First-principles data

- La-Au-Ga compound LaAuGa (P-6m2): r2SCAN convex hull distance ΔE_hull 22 meV/atom, atomisation energy per atom 4.28 eV atom⁻¹, density of states at the Fermi energy 0.45 per eV per atom, unrenormalised electronic heat capacity coefficient 3.21 mJ/(mol K²), ρ_calc 9.50 g/cm3, SOC-corrected formation energy -0.906 eV atom⁻¹
- rubidium yttrium neptunium oxide (Rb2YNp3O12) (C2/m): r2SCAN convex hull distance ΔE_hull 55 meV/atom, atomisation energy per atom 5.86 eV atom⁻¹, density of states at the Fermi energy 0.59 per eV per atom, unrenormalised electronic heat capacity coefficient 25.0 mJ/(mol K²), ρ_calc 5.69 g/cm3, SOC-corrected formation energy -2.978 eV atom⁻¹
- Mo-Ni-Rh compound MoNi2Rh2 (C2/m): r2SCAN convex hull distance ΔE_hull 82 meV/atom, atomisation energy per atom 5.25 eV atom⁻¹, density of states at the Fermi energy 1.07 per eV per atom, unrenormalised electronic heat capacity coefficient 12.55 mJ/(mol K²), ρ_calc 10.87 g/cm3
- Ca-Mg-In compound CaMg2In9 (P4/mmm): r2SCAN convex hull distance ΔE_hull 26 meV/atom, atomisation energy per atom 2.44 eV atom⁻¹, density of states at the Fermi energy 0.42 per eV per atom, unrenormalised electronic heat capacity coefficient 12.0 mJ/(mol K²), ρ_calc 6.27 g/cm3
- Au4GaSn5 (Immm): r2SCAN convex hull distance ΔE_hull 73 meV/atom, atomisation energy per atom 3.35 eV atom⁻¹, density of states at the Fermi energy 0.38 per eV per atom, unrenormalised electronic heat capacity coefficient 9.0 mJ/(mol K²), ρ_calc 9.74 g/cm3, SOC-corrected formation energy -0.075 eV atom⁻¹
- Ca3Au3Si (C2/m): r2SCAN convex hull distance ΔE_hull 52 meV/atom, atomisation energy per atom 3.78 eV atom⁻¹, density of states at the Fermi energy 0.44 per eV per atom, unrenormalised electronic heat capacity coefficient 7.28 mJ/(mol K²), ρ_calc 7.48 g/cm3, SOC-corrected formation energy -0.769 eV atom⁻¹
- Hf-Zr-Zn compound HfZr4Zn5 (P4/mmm): r2SCAN convex hull distance ΔE_hull 6 meV/atom, atomisation energy per atom 3.95 eV atom⁻¹, density of states at the Fermi energy 0.17 per eV per atom, unrenormalised electronic heat capacity coefficient 3.9 mJ/(mol K²), ρ_calc 7.94 g/cm3, SOC-corrected formation energy -0.306 eV atom⁻¹
- lanthanum nickel tin germanide (La3NiSn3Ge2) (P-62m): r2SCAN convex hull distance ΔE_hull 122 meV/atom, atomisation energy per atom 4.48 eV atom⁻¹, density of states at the Fermi energy 0.54 per eV per atom, unrenormalised electronic heat capacity coefficient 11.52 mJ/(mol K²), ρ_calc 7.26 g/cm3, SOC-corrected formation energy -0.703 eV atom⁻¹
- Au6ZnGe (I4/mmm): r2SCAN convex hull distance ΔE_hull 86 meV/atom, atomisation energy per atom 3.22 eV atom⁻¹, density of states at the Fermi energy 0.29 per eV per atom, unrenormalised electronic heat capacity coefficient 5.52 mJ/(mol K²), ρ_calc 15.67 g/cm3, SOC-corrected formation energy 0.011 eV atom⁻¹
- Pd-Ga compound Pd4Ga3 (R-3): r2SCAN convex hull distance ΔE_hull 42 meV/atom, atomisation energy per atom 4.17 eV atom⁻¹, density of states at the Fermi energy 0.31 per eV per atom, unrenormalised electronic heat capacity coefficient 5.18 mJ/(mol K²), ρ_calc 10.13 g/cm3
- Mn-Ru-Pd-Sn compound MnRuPdSn (I-4m2): r2SCAN convex hull distance ΔE_hull 31 meV/atom, atomisation energy per atom 4.56 eV atom⁻¹, density of states at the Fermi energy 0.21 per eV per atom, unrenormalised electronic heat capacity coefficient 1.96 mJ/(mol K²), ρ_calc 10.17 g/cm3, SOC-corrected formation energy -0.340 eV atom⁻¹
- Mg-Ni-Ga compound MgNiGa2 (Cmcm): r2SCAN convex hull distance ΔE_hull 0.0 meV/atom, atomisation energy per atom 3.35 eV atom⁻¹, density of states at the Fermi energy 0.33 per eV per atom, unrenormalised electronic heat capacity coefficient 3.12 mJ/(mol K²), ρ_calc 6.06 g/cm3